compound  space group  system  method  remark  result
Ba7Fe(BO3)6  P-1  (100) face, Ba termination above 2 O, from the bulk band edges  r²SCAN  -  E_vac − E_VBM 3.86 eV
Ni5Pd3Ag2  C2  -  HSE  doubtful: the cell isn't fully relaxed  atomic volume 14.2 Å3/atom